{"compound": "HfV₄O₆", "space_group": "P3̄1m", "method": "r²SCAN+U", "calculated smallest valence-to-conduction band separation at the same k-point [eV]": 2.56}
{"compound": "Na₂Dy₂B₂TeO₁₀", "space_group": "P2₁/c", "method": "HSE", "remark": "4f levels left out", "calculated smallest valence-to-conduction band separation at the same k-point [eV]": 5.05, "calculated Eg^SOC [eV]": 5.00, "calculated lowest direct bandgap including spin-orbit interaction [eV]": 5.05}
{"compound": "CdAlAsTe", "space_group": "Pmn2₁", "method": "HSE", "calculated smallest valence-to-conduction band separation at the same k-point [eV]": 1.66, "calculated Eg^SOC [eV]": 1.52}
{"compound": "RbAc₂US₆", "space_group": "R3", "method": "HSE", "calculated smallest valence-to-conduction band separation at the same k-point [eV]": 2.65}
{"compound": "Ba₂CuReO₆", "space_group": "R3̄m", "method": "HSE", "calculated smallest valence-to-conduction band separation at the same k-point [eV]": 1.64, "calculated Eg^SOC [eV]": 1.55, "calculated lowest direct bandgap including spin-orbit interaction [eV]": 1.55}
{"compound": "Rb₂Ag₂TiSe₄", "space_group": "C222", "method": "HSE", "calculated smallest valence-to-conduction band separation at the same k-point [eV]": 2.45, "calculated Eg^SOC [eV]": 2.10}
{"compound": "Sc₂GeS₄", "space_group": "Pnma", "method": "HSE", "calculated smallest valence-to-conduction band separation at the same k-point [eV]": 1.95, "calculated Eg^SOC [eV]": 1.87}
{"compound": "Sc₄C₂SeS", "space_group": "P6̄m2", "method": "HSE", "calculated smallest valence-to-conduction band separation at the same k-point [eV]": 1.30, "calculated Eg^SOC [eV]": 0.00}